{"compound": "Bi8 Lu1 O28 Ta4 Y3", "space_group": "P2/m", "method": "r²SCANh", "cell volume [Å³]": 633.2, "number of atoms in the cell": 44}
{"compound": "Ge1 O2 Pb1", "space_group": "Cm", "method": "vdW-DF-cx", "volume of the conventional unit cell [Å³]": 271.1, "number of atoms in the cell": 16}